{"formula": "Cs₂CO₃", "sg": "P6₃/mmc, hexagonal", "xc": "r2SCAN", "C-site Vzz [×10²¹ V/m²]": 3.08, "(Vxx − Vyy)/Vzz at the C site": 0.00, "O-site Vzz [×10²¹ V/m²]": -12.0, "(Vxx − Vyy)/Vzz at the O site": 0.96, "abs(CQ) for O [MHz]": 7.42, "highest pure quadrupole resonance frequency of oxygen [MHz]": 1.98}
{"formula": "Mg₆Sn₂Ge", "sg": "P-3m1, trigonal", "xc": "r2SCAN", "Sn-site Vzz [×10²¹ V/m²]": 2.47, "(Vxx − Vyy)/Vzz at the Sn site": 0.00, "Ge-site Vzz [×10²¹ V/m²]": -3.61, "(Vxx − Vyy)/Vzz at the Ge site": 0.00, "abs(CQ) for Ge [MHz]": 17.1, "highest pure quadrupole resonance frequency of germanium [MHz]": 2.85}
{"formula": "Ba₄Te₃Br₂", "sg": "C2/m, monoclinic", "xc": "r²SCAN+rVV10", "Br-site Vzz [×10²¹ V/m²]": 1.71, "(Vxx − Vyy)/Vzz at the Br site": 0.59, "abs(CQ) for Br [MHz]": 12.7, "highest pure quadrupole resonance frequency of bromine [MHz]": 6.72}
{"formula": "LaAu₂Bi", "sg": "P6₃/mmc, hexagonal", "xc": "r²SCAN+rVV10", "La-site Vzz [×10²¹ V/m²]": 0.75, "(Vxx − Vyy)/Vzz at the La site": 0.00, "abs(CQ) for La [MHz]": 3.72, "highest pure quadrupole resonance frequency of lanthanum [MHz]": 0.797, "Bi-site Vzz [×10²¹ V/m²]": -53.6, "(Vxx − Vyy)/Vzz at the Bi site": 0.00}
{"formula": "La₄Ni₂Pd₅", "sg": "P2/m, monoclinic", "xc": "r2SCAN", "Ni-site Vzz [×10²¹ V/m²]": 4.55, "(Vxx − Vyy)/Vzz at the Ni site": 0.56, "abs(CQ) for Ni [MHz]": 17.8, "highest pure quadrupole resonance frequency of nickel [MHz]": 9.36}
{"formula": "CaNi2GeSi", "sg": "I4mm", "xc": "r2SCAN", "Ca-site Vzz [×10²¹ V/m²]": -0.67, "(Vxx − Vyy)/Vzz at the Ca site": 0.00, "abs(CQ) for Ca [MHz]": 0.665, "highest pure quadrupole resonance frequency of calcium [MHz]": 0.143, "Ni-site Vzz [×10²¹ V/m²]": 0.19, "(Vxx − Vyy)/Vzz at the Ni site": 0.60}
{"formula": "NaUBr₅", "sg": "C2/c, monoclinic", "xc": "r²SCAN+U", "Na-site Vzz [×10²¹ V/m²]": -0.62, "(Vxx − Vyy)/Vzz at the Na site": 0.98, "abs(CQ) for Na [MHz]": 1.56, "highest pure quadrupole resonance frequency of sodium [MHz]": 0.894}
{"formula": "RbLu(SeO₃)₂", "sg": "P6₃mc, hexagonal", "xc": "r2SCAN", "Rb-site Vzz [×10²¹ V/m²]": 2.40, "(Vxx − Vyy)/Vzz at the Rb site": 0.00, "abs(CQ) for Rb [MHz]": 7.76, "highest pure quadrupole resonance frequency of rubidium [MHz]": 3.88, "Lu-site Vzz [×10²¹ V/m²]": 8.43, "(Vxx − Vyy)/Vzz at the Lu site": 0.00}
{"formula": "TaNbB₃", "sg": "Cmcm, orthorhombic", "xc": "r2SCAN", "Ta-site Vzz [×10²¹ V/m²]": 4.77, "(Vxx − Vyy)/Vzz at the Ta site": 0.91, "abs(CQ) for Ta [MHz]": 366, "highest pure quadrupole resonance frequency of tantalum [MHz]": 71.5, "Nb-site Vzz [×10²¹ V/m²]": 4.53, "(Vxx − Vyy)/Vzz at the Nb site": 0.34}
{"formula": "Li₂Sr₄Si₄ON₈", "sg": "P4/mnc, tetragonal", "xc": "r2SCAN", "Li-site Vzz [×10²¹ V/m²]": -0.131, "(Vxx − Vyy)/Vzz at the Li site": 0.00, "abs(CQ) for Li [MHz]": 0.127, "highest pure quadrupole resonance frequency of lithium [MHz]": 0.063, "Sr-site Vzz [×10²¹ V/m²]": -5.25, "(Vxx − Vyy)/Vzz at the Sr site": 0.73}
{"formula": "D019 Co₃Pt", "xc": "r2SCAN", "Co-site Vzz [×10²¹ V/m²]": 1.30, "(Vxx − Vyy)/Vzz at the Co site": 0.03, "abs(CQ) for Co [MHz]": 13.2, "highest pure quadrupole resonance frequency of cobalt [MHz]": 2.82}
{"formula": "LiBa4W2N7", "sg": "P2/c", "xc": "r2SCAN", "Li-site Vzz [×10²¹ V/m²]": 0.29, "(Vxx − Vyy)/Vzz at the Li site": 0.34, "abs(CQ) for Li [MHz]": 0.282, "highest pure quadrupole resonance frequency of lithium [MHz]": 0.143}
{"formula": "La₂RhGa₇", "sg": "P-4m2, tetragonal", "xc": "r2SCAN", "La-site Vzz [×10²¹ V/m²]": -3.91, "(Vxx − Vyy)/Vzz at the La site": 0.20, "abs(CQ) for La [MHz]": 19.5, "highest pure quadrupole resonance frequency of lanthanum [MHz]": 4.16, "Rh-site Vzz [×10²¹ V/m²]": -3.32, "(Vxx − Vyy)/Vzz at the Rh site": 0.00}
{"formula": "YScInGa", "sg": "P4mm, tetragonal", "xc": "r2SCAN", "Y-site Vzz [×10²¹ V/m²]": -0.75, "(Vxx − Vyy)/Vzz at the Y site": 0.00, "Sc-site Vzz [×10²¹ V/m²]": 0.57, "(Vxx − Vyy)/Vzz at the Sc site": 0.00, "abs(CQ) for Sc [MHz]": 3.01, "highest pure quadrupole resonance frequency of scandium [MHz]": 0.646}
{"formula": "Sr₈P₅Cl", "sg": "I-4, tetragonal", "xc": "r²SCAN+rVV10", "Cl-site Vzz [×10²¹ V/m²]": 0.33, "(Vxx − Vyy)/Vzz at the Cl site": 0.00, "abs(CQ) for Cl [MHz]": 0.661, "highest pure quadrupole resonance frequency of chlorine [MHz]": 0.331}
{"formula": "MgPd₃", "sg": "I4/mmm, tetragonal", "xc": "r2SCAN", "Mg-site Vzz [×10²¹ V/m²]": -0.06, "(Vxx − Vyy)/Vzz at the Mg site": 0.00, "abs(CQ) for Mg [MHz]": 0.289, "highest pure quadrupole resonance frequency of magnesium [MHz]": 0.087}
{"formula": "C₄H₁₀BrNO", "sg": "P2₁/c, monoclinic", "xc": "r²SCAN+rVV10", "O-site Vzz [×10²¹ V/m²]": -19.1, "(Vxx − Vyy)/Vzz at the O site": 0.84, "abs(CQ) for O [MHz]": 11.8, "highest pure quadrupole resonance frequency of oxygen [MHz]": 3.20, "N-site Vzz [×10²¹ V/m²]": -1.98, "(Vxx − Vyy)/Vzz at the N site": 0.92}
{"formula": "YZn₂Ga₃", "sg": "P-1, triclinic", "xc": "r2SCAN", "Y-site Vzz [×10²¹ V/m²]": 2.21, "(Vxx − Vyy)/Vzz at the Y site": 0.66}
{"formula": "Hf₃Ti₃NiSb₂", "sg": "P-62m, hexagonal", "xc": "r2SCAN", "Sb-site Vzz [×10²¹ V/m²]": -1.69, "(Vxx − Vyy)/Vzz at the Sb site": 0.16, "abs(CQ) for Sb [MHz]": 22.2, "highest pure quadrupole resonance frequency of antimony [MHz]": 6.61}
{"formula": "Cu₂Si₂AsP₃", "sg": "C2, monoclinic", "xc": "r2SCAN", "As-site Vzz [×10²¹ V/m²]": -8.14, "(Vxx − Vyy)/Vzz at the As site": 0.90, "abs(CQ) for As [MHz]": 61.2, "highest pure quadrupole resonance frequency of arsenic [MHz]": 34.5}
{"formula": "MgHgS₂", "sg": "Pmc2₁, orthorhombic", "xc": "r2SCAN", "Mg-site Vzz [×10²¹ V/m²]": 0.22, "(Vxx − Vyy)/Vzz at the Mg site": 0.97, "abs(CQ) for Mg [MHz]": 1.07, "highest pure quadrupole resonance frequency of magnesium [MHz]": 0.285}
{"formula": "Fe₂Rh₂Pt₅", "sg": "Fmmm, orthorhombic", "xc": "r2SCAN", "Fe-site Vzz [×10²¹ V/m²]": -1.29, "Rh-site Vzz [×10²¹ V/m²]": -1.27}
{"formula": "Mg₃ZnO₄", "sg": "P-43m, cubic", "xc": "r2SCAN", "Mg-site Vzz [×10²¹ V/m²]": -0.061, "(Vxx − Vyy)/Vzz at the Mg site": 0.00, "abs(CQ) for Mg [MHz]": 0.292, "highest pure quadrupole resonance frequency of magnesium [MHz]": 0.088, "Zn-site Vzz [×10²¹ V/m²]": 0.00, "O-site Vzz [×10²¹ V/m²]": 3.69}
{"formula": "Ba₂BiSnS₅", "sg": "Cmc2₁, orthorhombic", "xc": "r²SCAN+rVV10", "Bi-site Vzz [×10²¹ V/m²]": -29.3, "(Vxx − Vyy)/Vzz at the Bi site": 0.68, "abs(CQ) for Bi [MHz]": 299, "highest pure quadrupole resonance frequency of bismuth [MHz]": 47.9, "Sn-site Vzz [×10²¹ V/m²]": 12.5, "(Vxx − Vyy)/Vzz at the Sn site": 0.98}